First-principles data

Task: estimate the r2SCAN+U result for Ca₂VO₄ (#122).
Answer: single-axis rms displacement u_rms (Ca, 0 K) 0.048 Å, single-axis rms displacement u_rms (V, 0 K) 0.042 Å and single-axis rms displacement u_rms (O, 0 K) 0.060 Å

Task: estimate the r2SCAN result for Ba5MgIn4 (P4/mmm).
Answer: lightness (L*) 84, a* -4, CIE b* 6 and C*ab 7

Task: estimate the r2SCAN result for YAuZn (#189).
Answer: DOS at the Fermi level 0.63 per eV per atom

Q: What does r2SCAN give for YTiN₂ (#166)?
A: The N_4d(EF) of Y in states/(eV·Y atom) is 0.25, the N_3d(EF) of Ti in states/(eV·Ti atom) is 0.83 and the N_2p(EF) of N in states/(eV·N atom) is 0.091.

Q: What does LDA give for ordered Ta₀.₇₅Nb₀.₂₅CoGe (#215)?
A: The electron effective mass m* is 1.52 m_e.

Q: What does PBEsol give for Cd₅HgS₄Se₂ (#156)?
A: The lowest optical phonon frequency at Γ (imaginary shown as negative) is 20.56 cm^-1, the average κL at room temperature is 3.317 W/m·K, the in-plane (⊥ c) lattice thermal conductivity at room temperature is 3.784 W/m·K and the directionally averaged lattice thermal conductivity at room temperature without isotope scattering is 3.387 W/m·K.

Q: What does r2SCAN with HSE06 band edges give for Hf vacancy in MgHf2O5 (Cmcm) (in the growth that favours it most)?
A: The formation energy at the VBM for charge state -4 is 17.19 eV.

Task: estimate the PET-OMAD-S (machine-learned potential) result for ordered GaP₀.₂₅As₀.₂₅Sb₀.₅ (#38).
Answer: lowest optical phonon frequency at Γ (imaginary shown as negative) 48.17 cm^-1, average κL at room temperature 17.97 W/m·K and directionally averaged lattice thermal conductivity at room temperature without isotope scattering 18.29 W/m·K

Q: What does r2SCAN give for Hf₃AlO (#63)?
A: The average Bader volume of Hf is 16.9 Å3, the average Bader volume of Al is 21.1 Å3 and the average Bader volume of O is 10.5 Å3.

Task: estimate the HSE06 result for monoclinic Ce₂Si₂O₇.
Answer: theoretical smallest valence-to-conduction band separation at the same k-point 4.38 eV

Task: estimate the r2SCAN+rVV10 result for a (111)-oriented surface of Pt₂ZnAl (#139).
Answer: E_vac − EF 4.69 eV

Q: What does HSE06 give for C12H22N10O8 (P-1)?
A: The theoretical smallest valence-to-conduction band separation at the same k-point is 3.26 eV and the theoretical band gap including spin-orbit coupling is 2.97 eV.

Q: What does PBEsol+DMFT give for Pd20Te7 (R-3)?
A: The largest persistent d-electron local moment in the paramagnet is 0.021 μ_B and the maximum equal-time d-shell moment is 0.680 μ_B.

Task: estimate the r2SCAN result for Hf₂FeAl₃ (#166).
Answer: mean atoms-in-molecules (AIM) charge on Hf 1.07 e, mean atoms-in-molecules (AIM) charge on Fe -1.72 e and mean atoms-in-molecules (AIM) charge on Al -0.14 e

Task: estimate the PBEsol result for ordered CsLiSe₀.₅Te₀.₅ (#99).
Answer: lowest optical phonon frequency at Γ (imaginary shown as negative) 50.61 cm^-1, average κL at room temperature 0.987 W/m·K, in-plane (⊥ c) lattice thermal conductivity at room temperature 1.201 W/m·K, c-axis lattice thermal conductivity at room temperature 0.559 W/m·K, directionally averaged lattice thermal conductivity at room temperature without isotope scattering 0.992 W/m·K and mean high-frequency relative permittivity 4.761

Q: What does HSE06 give for a Mn substitutional on Sc in YSc₃O₆ (#206)?
A: The emission linewidth at room temperature for electron capture by the 0 charge state is 0.84 eV.

Task: estimate the HSE06 result for WCo₄Al₃ (#139).
Answer: theoretical band gap 0.00 eV

Q: What does r2SCAN+SOC give for RbLi₂SeCl (#107)?
A: The r2SCAN+SOC band gap is 3.48 eV.

Task: estimate the HSE06 result for ordered Si₀.₅Sn₀.₅ (#91) (shear strain of +1.8% between the [100] and [001] directions).
Answer: theoretical min. direct gap 0.443 eV, strain energy 1.430 meV per atom and shear stress 0.951 GPa

Q: What does r2SCAN+SOC give for ScCoC2 (P4/nmm) (remark: The undoped crystal's own electrons and holes change the coefficient by 10 μV/K or more up to 10²⁰ per cm³ at 300 K, up to 10²¹ at 600 K and up to 10²¹ at 900 K, and the second set's often at heavier doping and lower temperature too. Those values, of which some even have their sign reversed, hang on the overlap, and on giving electrons and holes the same relaxation time. r2SCAN can close a real gap)?
A: The σ/τ (undoped, 300 K) is 160 ×10¹⁸ per Ω m s, the σ/τ (undoped, 600 K) is 160 ×10¹⁸ per Ω m s and the σ/τ (undoped, 900 K) is 170 ×10¹⁸ per Ω m s.

In experiments on NaNbO3 (Pbcm), the band gap is 3.48 eV.
Task: estimate the r2SCAN with independent particles and HSE06's gap, where absorption reaches 1 per μm result for P-phase NaNbO₃ (#57) (r2SCAN-optimized structure).
Answer: theoretical optical band gap 4.26 eV

Q: What does r2SCAN give for Ni5Pt6Sb (Immm)?
A: The average Bader volume of Ni is 10.1 Å3, the average Bader volume of Pt is 16.9 Å3 and the average Bader volume of Sb is 14.8 Å3.

Task: estimate the r2SCAN result for BiB₂O₄(OH) (#144) (remark: signs depend on the cell's orientation).
Answer: nonlinear optical coefficient d22 -2.83 pm/V, nonlinear optical coefficient d33 2.01 pm/V, nonlinear optical coefficient d11 1.28 pm/V and nonlinear optical coefficient d31 1.19 pm/V

Q: What does r2SCAN+rVV10 with HSE06 band edges give for I4/m Nb5Se4(110) on R3m MoS2(0001) (remark: this method failed a lab check: a barrier's change between two metals on one substrate)?
A: The Schottky barrier height for electrons is 0.33 eV and the Schottky barrier height for holes is 1.08 eV.